DFT results

Boltzmann equation in r2SCAN run on LaCuTeS in P21/c finished: relative coherence contribution to the lattice thermal conductivity at 300 K (BTE, r2SCAN) = 8.00 %, lattice thermal conductivity anisotropy κ_max/κ_min at 300 K (r2SCAN) = 1.63, lowest directional κL at 300 K (r2SCAN) = 1.38 W/(m·K), average frequency-normalised phonon broadening at 300 K at the r2SCAN level = 2.3 %, isotropic average of the lattice thermal conductivity tensor at 300 K (Boltzmann transport, r2SCAN meta-GGA) = 1.76 W/(m·K)
DFT (r2SCAN) run on CaBi in P63/mmc finished: room-temperature resistivity = 38.0 uOhm cm
DFT (PBEsol) run on ordered Cd0.25Zn0.75S0.75Se0.25 in #156 finished: bulk elastic modulus = 69 GPa
G₀W₀@r2SCAN, with spin-orbit coupling where it matters, at 300 K run on MgSiAsP in #24, start: r²SCAN, carriers: electrons finished: conduction-band density of states mass from G₀W₀ = 0.37 m_0
DFT (r2SCAN) run on Sr2Pd3AgSn4 in #115 finished: ωp = 4.89 eV, √⟨v_F²⟩ = 6.89 ×10⁵ m/s, figure of merit ρ0λ = 14.7 ×10⁻¹⁶ Ω m², plasma frequency along the direction where it is lowest = 3.59 eV, largest principal value of ωp = 5.43 eV, ρ0λ along the best axis = 11.6 ×10⁻¹⁶ Ω m²
r2SCAN+rVV10 run on W18MoS35 in #156 finished: ρ_calc = 7.76 g cm⁻³, formation energy with respect to competing phases = 73 meV atom⁻¹, cohesive energy = 5.73 eV per atom
r2SCAN+rVV10 with the gap of HSE06, with independent particles run on RbAlTe2 in #140 finished: optical constant k of the film at 248 nm = 1.33, index of refraction of the film at 248 nm = 3.23
r2SCAN+U shifted to the HSE06 gap run on MnTi2O5 in #15 finished: static refractive index n(0) = 2.32, high-frequency dielectric constant = 5.36, real refractive index (589 nm) = 2.47, long-wavelength Δn = 0.097, refractive-index anisotropy at 589 nm = 0.131, direct absorption onset at α = 1 μm⁻¹ = 2.76 eV
DFT (r2SCAN) run on Sc2GeO5 in C2/c finished: dω/dP of the highest-frequency phonon = 5.8 cm-1/GPa, mode Grüneisen parameter of the highest-frequency phonon = 1.04, minimum Grüneisen coefficient of vibrational modes with wavenumbers of at least 50 cm-1 = -1.4, K0 = 153 GPa
DFT (r2SCAN) run on ZrMnC in P-62m finished: shear modulus G = 94.3 GPa, Young's modulus = 241 GPa, Poisson coefficient = 0.28, ρ_calc = 7.14 g cm⁻³, K = 181 GPa, universal elastic anisotropy (AU) = 0.80
r2SCAN+rVV10 run on ordered CdSn0.5Si0.5P2 in #82 finished: aa component of the lattice thermal conductivity tensor at 300 K (BTE with r2SCAN force constants) = 12.53 W/(m·K), lattice thermal conductivity along the b axis at 300 K (BTE, r2SCAN) = 12.53 W/(m·K), κph ∥ c (300 K, BTE, r2SCAN) = 10.66 W/(m·K), cutoff MFP giving half of the total lattice thermal conductivity at 300 K by the BTE with the r2SCAN meta-GGA = 417.7 nm, κL (avg., isotopically pure, 300 K, r2SCAN-BTE) = 12.27 W/(m·K), r2SCAN+rVV10 four-phonon scattering fraction for heat-carrying modes at 300 K = 12.7 %
rMS-RPBEl run on LaY4As5 in #12 (remark: doubtful: it includes the strain energy of another functional's geometry) finished: formation energy from the elements = -1.61 eV per atom
DFT (r2SCAN) run on Li4P3 in #62 finished: formation energy from the elements = -0.66 eV per atom
PET-OMat-S (machine-learned potential) run on CrRuPd6 in #123 (remark: without LO-TO splitting) finished: ω_max(Γ) = 214 cm-1
DFT (r2SCAN) run on HfSi2O6 in #15 finished: formation energy from the elements = -3.26 eV per atom
DFT (r2SCAN) run on Fe3NiIr2 in #65 finished: bulk elastic modulus = 227 GPa